DFT results

## MnCa2SbO6 [C2/m, #12], neutral H interstitial defect, periodic cell with 40 atoms
MS-PBEl results
remark: not the ground state
M_tot per cell: 17 μB
maximum site-projected spin moment: 3.958 μB

## Al6Ca4O13 [I-43m, #217], As replacing O (3-fold site), 1-in-26 replacement
TASK results
M_tot per cell: 1 μB
maximum site-projected spin moment: 0.410 μB

## Ga2Ag2S3Te [C2, #5], P replacing S (site 1 of 2), 1-in-12 replacement
r2SCAN results
remark: doubtful
M_tot per cell: 0.333 μB
maximum site-projected spin moment: 0.089 μB

## K2LiBO3 [P1], P substituting for O (site 3 of 3), 1 in 18
r2SCAN results
M_tot per cell: 1 μB
maximum site-projected spin moment: 0.286 μB

## half-Heusler NiGdSb, Co replacing Ni, 1-in-8 replacement
vdW-DF2 results
remark: doubtful
M_tot per cell: 56.78 μB
maximum site-projected spin moment: 6.782 μB

## Ba2Ag2NiO2Se2 [I4/mmm], S substituting for Se, 1 in 8
HSE06 results
remark: doubtful: the cells may be in different spin or electronic states, so their differences needn't come from the stated change
M_tot per cell: 6 μB

## Al3Ga4N5P2 [Cm, #8], Hg replacing Ga (site 3 of 4), 1-in-8 replacement
mBEEF results
remark: doubtful
M_tot per cell: 0.000 μB
maximum site-projected spin moment: 0.000 μB

## CrRbCl3 [C2/c, #15], Sb replacing Cr (site 2 of 2), 1-in-8 replacement
r²SCAN+rVV10 results
remark: not the ground state
M_tot per cell: 29 μB
maximum site-projected spin moment: 3.582 μB

## NiCs4As2 [R-3m, #166], neutral Cs-site vacancy (4-fold site), periodic cell with 28 atoms
PBEsol results
M_tot per cell: 7 μB
maximum site-projected spin moment: 0.809 μB

## HfGeO4 [I41/a, #88], Ir replacing Hf, 1-in-10 replacement
TASK results
M_tot per cell: 0.996 μB
maximum site-projected spin moment: 0.766 μB

## Sr2CuO2Cl [R-3m], N substituting for O, 1 in 8
HSE06 results
M_tot per cell: 1 μB
maximum site-projected spin moment: 0.447 μB

## monoclinic VInO4 [C2/m, #12], Cu replacing In (site 1 of 2), 1-in-4 replacement
WC results
M_tot per cell: 2 μB
maximum site-projected spin moment: 0.817 μB